At the DFT (r2SCAN) level, the (110) surface of Sr2FeRuO6 (C2/m) shows an E_surf of 1.39 J/m².
At the r²SCAN + SOC level, conduction-band electrons in monoclinic AlLi5S4 (P2_1/m, #11) shows a thermopower at 300 K for a doping level of 1e+18 cm⁻³ of -435 uV/K, a thermopower at 300 K for a doping level of 1e+19 cm⁻³ of -244 uV/K, a thermopower at 300 K for a doping level of 1e+20 cm⁻³ of -108 uV/K and a thermopower at 300 K for a doping level of 1e+21 cm⁻³ of -34 uV/K.
At the DFT (r2SCAN) level, a (101)-oriented surface of tetragonal BaMg2Si2 (I4/mmm, #139) (top layer Ba, then Mg and, on the other side, top layer Mg, then Si) shows an average surface energy of 0.98 J/m² and an azimuthally averaged mean surface stress (tensile > 0) of 0.9 N/m.
According to DFT (r2SCAN), tetragonal O16SrV4Y3 (P-4m2, #115) has a stiffness coefficient c11 of 218 GPa, a stiffness coefficient c12 of 41.0 GPa, a stiffness coefficient c13 of 77.9 GPa, a stiffness coefficient c33 of 277 GPa, a stiffness coefficient c44 of 35.4 GPa and a stiffness coefficient c66 of 8.6 GPa.
According to DFT (r2SCAN), orthorhombic Cu2SnTe3 (Imm2, #44) has a W_ad on α-Al2O3(0001) (r2SCAN) of 0.16 J/m².
At the r²SCAN+U+rVV10 level, hexagonal Br3H2Ti (P6_3/mmc, #194) shows a formation energy of -0.93 eV atom⁻¹.
At the r²SCAN+rVV10 level, monoclinic S6TaTi2 (C2/m, #12) shows a bulk modulus of 43 GPa.
At the GFN1-xTB (tight binding) level, WC-type ZrS (P-6m2) (-1% biaxial strain in the (10-10) plane) shows a softest optical mode frequency at q = 0 (negative if unstable) of 181.4 cm⁻¹.
According to r²SCAN+rVV10 with HSE06 band edges, a cubic RbBr(110)/cubic Gd2Ti2O7(110) stack, fit 2 (remark: 4f levels left out) has a VBO (RbBr − Gd2Ti2O7) of 0.295 eV and a CBO (RbBr − Gd2Ti2O7) of 1.16 eV.
At the DFT (r2SCAN) level, orthorhombic AlSc2Sn2 (Immm, #71) shows a reflectivity at 450 nm of 48 %, a reflectivity at 550 nm of 50 %, a reflectivity at 633 nm of 54 % and a reflectivity at 650 nm of 55 %.
At the SevenNet-0 (machine-learned potential) level, rhombohedral H6MgSn (R-3, #148) shows a G_H of 17.54 GPa, a VRH-averaged elastic modulus E of 39.41 GPa, an elastic tensor component C11 of 32.13 GPa, an elastic tensor component C12 of -3.65 GPa, an elastic tensor component C13 of 16.83 GPa and an elastic tensor component C33 of 62.84 GPa.
According to DFT (r2SCAN), tetragonal Ag3AuCa (I4mm, #107) has a N(E_F) of 0.39 per eV per atom.
According to DFT (PBEsol), rhombohedral Al3CuNbTa (R3m, #160) ([1-100] axis strained by +2%, remaining dimensions unchanged) has a softest optical mode frequency at q = 0 (negative if unstable) of 112.2 cm⁻¹.
At the r²SCAN+rVV10 level, the cubic NaCl(110)/rhombohedral LiRhO2(10-14) interface shows a work of separation per unit area of 0.839 J/m², a closest atomic contact across the interface of 2.38 Å and an interface dipole potential of -0.313 eV.
According to DFT (r2SCAN), orthorhombic Al4Ca2Pd3Pt3 (Cmmm, #65) (remark: doubtful: the cell and its end members may not have kept one structure) has a mixing enthalpy with respect to P6/mmm CaPt3Al2 and P6/mmm CaPd3Al2 of -11.76 meV per atom.
According to DFT (r2SCAN), monoclinic O16Sn11Sr4Tc (Pm, #6) has a V/N of 18.5 Å3/atom.
According to DFT (r2SCAN), Y6C2Te3Se (C2/m) has a formation energy of -1.36 eV atom⁻¹.
According to r²SCAN+rVV10, monoclinic AlHTe (C2, #5) has a formation energy of -0.31 eV atom⁻¹.
According to r²SCAN+rVV10, monoclinic Se6Ta2Zr (C2/m, #12) has a bulk modulus of 41 GPa.
According to DFT (r2SCAN), orthorhombic Co2Ga3Y (Cmcm, #63) has a formation energy of -0.41 eV atom⁻¹.
At the r²SCAN+rVV10 level, the tetragonal BaTiO3(100)/trigonal SrMg2Bi2(0001) interface shows a work of separation per unit area of 1.34 J/m² and a closest atomic contact across the interface of 2.03 Å.
At the DFT (r2SCAN) level, hexagonal CaNi6Sb4 (P-6m2, #187) shows a DOS(E_F) (with SOC) of 0.46 per eV per atom.
According to DFT (r2SCAN), tetragonal Bi2Pd9Pt (P4/mmm, #123) has an imaginary part of the interband dielectric function at 3 eV of 12 and an imaginary part of the interband dielectric function at 5 eV of 5.9.
At the DFT (r2SCAN) level, tetragonal NPtRhSr2 (P4/mmm, #123) shows an imaginary part of the interband dielectric function at 3 eV of 8.5 and an imaginary part of the interband dielectric function at 5 eV of 3.7.
At the r²SCAN+U level, orthorhombic F8Li5Ni (Cmmm, #65) shows an electron effective mass along c of 2.8 m_0 and a m_e*[100] of 3.6 m_0.
At the DFT (r2SCAN) level, monoclinic Ge4La3Pd7 (C2/m, #12) shows an occupation n_4s per Ge atom of 1.4, a centroid of the occupied Ge 4s PDOS (E_F = 0) of -8.89 eV, an occupation n_4p per Ge atom of 2.8 and a centroid of the occupied Ge 4p PDOS (E_F = 0) of -3.05 eV.
At the DFT (r2SCAN) level, Cs2ZnF4 (I4/mmm) shows an in-plane (ab) hole effective mass of 2.7 m_0.
According to DFT (r2SCAN), a (01-1)-oriented surface of triclinic MoO4W (P-1, #2) has a WF of 4.06 eV.
At the r²SCAN + SOC level, hole carriers in monoclinic BK2LiO3 (C2, #5) (remark: The holes are so heavy that they may hop rather than move in bands, which the calculation assumes) shows a thermopower at 900 K for a doping level of 1e+18 cm⁻³ of 840 uV/K, a thermopower at 900 K for a doping level of 1e+19 cm⁻³ of 641 uV/K, a thermopower at 900 K for a doping level of 1e+20 cm⁻³ of 442 uV/K and a thermopower at 900 K for a doping level of 1e+21 cm⁻³ of 241 uV/K.
According to r²SCAN with HSE06 band edges, a fluorine-for-oxygen substitution (F_{O}) in trigonal barium zincate (P3_121, #152) (at the chemical potential limit most favorable to the defect) (remark: further charges may be stable) has a charge-state +1 formation energy (E_F at the VB maximum) of -1.66 eV.
At the hybrid DFT (HSE06) level, a (11-20)-oriented surface of hexagonal BrCaHS (P6_3mc, #186) (6.5 Å slab) shows a surface ionisation energy of 6.68 eV.
According to BEEF-vdW, rhombohedral CsPrS2 (R-3m, #166) (at 1 GPa) has a spin polarisation in the vicinity of the Fermi level of 100 %.